Calculated properties

At the r²SCAN level, MgZnSi$_2$P$_4$ in I$\bar{4}$ shows a vib. free energy (50 K) of 54 meV/atom, a vib. free energy (100 K) of 52 meV/atom, a vib. free energy (200 K) of 42 meV/atom, a vib. free energy (298 K) of 23 meV/atom, a vib. free energy (600 K) of -74 meV/atom and a vib. free energy (1000 K) of -260 meV/atom.
According to r²SCAN, Sr$_2$GeO$_4$ (strontium orthogermanate) in I4/mmm has a vib. free energy (50 K) of 58 meV/atom, a vib. free energy (100 K) of 57 meV/atom, a vib. free energy (200 K) of 47 meV/atom, a vib. free energy (298 K) of 29 meV/atom, a vib. free energy (600 K) of -63 meV/atom and a vib. free energy (1000 K) of -242 meV/atom.
According to r²SCAN, CuAuAl$_2$S$_4$ in I$\bar{4}$2m has a vib. free energy (50 K) of 42 meV/atom, a vib. free energy (100 K) of 37 meV/atom, a vib. free energy (200 K) of 17 meV/atom, a vib. free energy (298 K) of -11 meV/atom, a vib. free energy (600 K) of -139 meV/atom and a vib. free energy (1000 K) of -367 meV/atom.
At the r²SCAN level, Pr$_3$Si$_2$O$_8$Cl in C2/c shows a vib. free energy (50 K) of 73 meV/atom, a vib. free energy (100 K) of 71 meV/atom, a vib. free energy (200 K) of 61 meV/atom, a vib. free energy (298 K) of 43 meV/atom, a vib. free energy (600 K) of -45 meV/atom and a vib. free energy (1000 K) of -216 meV/atom.
At the r2SCAN+U level, MgV$_2$O$_4$ in I4$_1$/a shows a vib. free energy (50 K) of 74 meV/atom, a vib. free energy (100 K) of 73 meV/atom, a vib. free energy (200 K) of 68 meV/atom, a vib. free energy (298 K) of 56 meV/atom, a vib. free energy (600 K) of -15 meV/atom and a vib. free energy (1000 K) of -164 meV/atom.
According to r2SCAN+rVV10, BaTm$_2$S$_4$ in Pnma has a vib. free energy (50 K) of 32 meV/atom, a vib. free energy (100 K) of 28 meV/atom, a vib. free energy (200 K) of 10 meV/atom, a vib. free energy (298 K) of -20 meV/atom, a vib. free energy (600 K) of -153 meV/atom and a vib. free energy (1000 K) of -388 meV/atom.
At the r²SCAN level, L12 TiZn$_3$ shows a vib. free energy (50 K) of 30 meV/atom, a vib. free energy (100 K) of 26 meV/atom, a vib. free energy (200 K) of 8 meV/atom, a vib. free energy (298 K) of -22 meV/atom, a vib. free energy (600 K) of -156 meV/atom and a vib. free energy (1000 K) of -393 meV/atom.
According to r²SCAN, CaTaAsO$_6$ in P$\bar{3}$1c has a vib. free energy (50 K) of 73 meV/atom, a vib. free energy (100 K) of 71 meV/atom, a vib. free energy (200 K) of 63 meV/atom, a vib. free energy (298 K) of 48 meV/atom, a vib. free energy (600 K) of -33 meV/atom and a vib. free energy (1000 K) of -194 meV/atom.
According to r²SCAN, Li6Gd(BO3)3 in P21/c has a vib. free energy (50 K) of 93 meV/atom, a vib. free energy (100 K) of 92 meV/atom, a vib. free energy (200 K) of 86 meV/atom, a vib. free energy (298 K) of 73 meV/atom, a vib. free energy (600 K) of 4 meV/atom and a vib. free energy (1000 K) of -140 meV/atom.
At the r²SCAN level, BiCuOS in P4/nmm shows a vib. free energy (50 K) of 34 meV/atom, a vib. free energy (100 K) of 29 meV/atom, a vib. free energy (200 K) of 8 meV/atom, a vib. free energy (298 K) of -23 meV/atom, a vib. free energy (600 K) of -160 meV/atom and a vib. free energy (1000 K) of -400 meV/atom.
According to r²SCAN, Ti$_2$O(PO$_4$)$_2$ in P$\bar{1}$ has a vib. free energy (50 K) of 92 meV/atom, a vib. free energy (100 K) of 91 meV/atom, a vib. free energy (200 K) of 84 meV/atom, a vib. free energy (298 K) of 70 meV/atom and a vib. free energy (1000 K) of -149 meV/atom.
According to r2SCAN+rVV10, GaIrS3 in P21/m has a vib. free energy (50 K) of 45 meV/atom, a vib. free energy (100 K) of 42 meV/atom, a vib. free energy (200 K) of 29 meV/atom, a vib. free energy (298 K) of 7 meV/atom, a vib. free energy (600 K) of -103 meV/atom and a vib. free energy (1000 K) of -307 meV/atom.
According to r²SCAN, Sr$_6$Mg$_{23}$ in Fm$\bar{3}$m has a vib. free energy (50 K) of 28 meV/atom, a vib. free energy (100 K) of 24 meV/atom, a vib. free energy (200 K) of 4 meV/atom, a vib. free energy (298 K) of -27 meV/atom, a vib. free energy (600 K) of -165 meV/atom and a vib. free energy (1000 K) of -409 meV/atom.
At the r2SCAN+U level, Ca$_4$NiO$_6$ in R$\bar{3}$c shows a vib. free energy (50 K) of 62 meV/atom, a vib. free energy (100 K) of 62 meV/atom, a vib. free energy (200 K) of 54 meV/atom, a vib. free energy (298 K) of 39 meV/atom, a vib. free energy (600 K) of -44 meV/atom and a vib. free energy (1000 K) of -211 meV/atom.
At the r²SCAN level, BaTiTeO$_6$ in P$\bar{3}$1c shows a vib. free energy (50 K) of 69 meV/atom, a vib. free energy (100 K) of 66 meV/atom, a vib. free energy (200 K) of 56 meV/atom, a vib. free energy (298 K) of 39 meV/atom, a vib. free energy (600 K) of -50 meV/atom and a vib. free energy (1000 K) of -222 meV/atom.
At the r²SCAN level, K2HgO2 in I4/mmm shows a vib. free energy (50 K) of 38 meV/atom, a vib. free energy (100 K) of 33 meV/atom, a vib. free energy (200 K) of 12 meV/atom, a vib. free energy (298 K) of -18 meV/atom, a vib. free energy (600 K) of -153 meV/atom and a vib. free energy (1000 K) of -390 meV/atom.